Computed values

According to MS0, SrCaNF (space group R3m) has a unit cell volume (hexagonal axes) of 214.8 Å³, a number of atoms in the cell of 12 and a volume per atom of 17.90 Å³.
At the r²SCAN level, ordered Hf0.5Zr0.5P (space group P6_3mc) shows a volume of the conventional unit cell (8 atoms) of 146.7 Å³.
At the GGA-PBEsol level, Ga3AlP3Sb (space group Pmm2) shows a cell volume V of 176.5 Å³ and a number of formula units Z of 1.
At the r²SCAN level, CoFe3 (space group P4/mmm) shows a volume of the unit cell (4 atoms) of 45.72 Å³.
At the GGA-PBEsol level, ordered EuS0.25Se0.5Te0.25 (space group Cmmm) shows a unit-cell volume (16 atoms) of 435.2 Å³.
At the HSE level, SnCa2SrO (space group P4/mmm) shows a unit cell volume (Z = 1) of 120.7 Å³.
According to r²SCAN, PaO2H (space group Fm-3m) has a unit-cell volume (Z = 4) of 157.8 Å³.
According to r²SCAN, MoVO5 (space group P4/n) has a cell volume of 190.8 Å³, a number of formula units Z of 2 and a volume per atom of 13.63 Å³.
According to r²SCAN, Zn4YSi2 (space group Cmmm) has a unit cell volume (Z = 2) of 229.7 Å³.
At the r2SCAN+U level, Fe3O5 (space group C2/c) shows a unit cell volume (32 atoms) of 329.3 Å³ and a volume per atom of 10.29 Å³.
According to r²SCAN, Eu2CaH6 (space group P-62m) has a unit cell volume of 113.9 Å³ and a number of atoms in the cell of 9.
At the GGA-PBEsol level, MnFePd3Co3 (space group P2/m) shows a volume of the conventional unit cell (Z = 1) of 100.2 Å³.